AgCdCu (I4mm) by SOGGA -> conventional cell volume (Z = 2) 93.91 Å³, volume per atom 15.65 Å³
AsMo$_{2}$N (P$\bar{6}$m2) by PBEsol+SOC -> cell volume 50.47 Å³, number of formula units Z 1, volume per atom 12.62 Å³
I$_{2}$KO$_{6}$Rb (Pm) by DFT (r2SCAN) -> cell volume V (10 atoms) 182.5 Å³
As$_{3}$B$_{2}$Ga (I$\bar{4}$m2) by PET-OMAD-S (machine-learned potential) -> cell volume 195.6 Å³, number of formula units Z 2